With LDA, we obtain for the (010) facet of AlGa2B2P5 [Cm] (7.1 Å film) (remark: doubtful: it includes the strain energy of another functional's geometry) a surface energy of 1.05 J/m².

With r2SCAN, we obtain for the (10-11) facet of Sr6MgSnB6O18 [R-3] a surface energy of 1.06 J/m².

With EAM (force field), we obtain for the (110) facet of ordered W0.625Mo0.375 [P4/mmm] (6.7 Å film) a surface energy of 2.42 J/m².

With r2SCAN, we obtain for the (001) facet of EuLi2SiS4 [I-42m] a surface energy of 0.61 J/m².

Calculations on the (001) facet of SbTe4 [C2/m] with r2SCAN+rVV10 yield a surface energy of 0.24 J/m².

With r2SCAN, we obtain for the (110) facet of AgCs2SbCl6 double perovskite a surface energy of 0.20 J/m².

With r2SCAN, we obtain for the (100) facet of AlFe10B3 [Fm-3m] a surface energy of 2.54 J/m².

With r2SCAN, we obtain for the (010) surface of CoPt [Cmcm] a surface energy of 1.70 J/m².

Calculations on the (10-10) facet of Ni2CoFe4 [R-3m] with r2SCAN yield a surface energy of 2.54 J/m².

With r2SCAN, we obtain for the (0001) facet of SnPd3Mg2 [P-3m1] (top layer a half-occupied layer of Sn, then Pd) a surface energy of 1.36 J/m².

Calculations on the (100) facet of Cd3NaO4 [Pm-3m] with r2SCAN yield a surface energy of 0.67 J/m².

With r2SCAN, we obtain for the (40-1) surface of CaRh3P2 [C2/m] a surface energy of 1.54 J/m².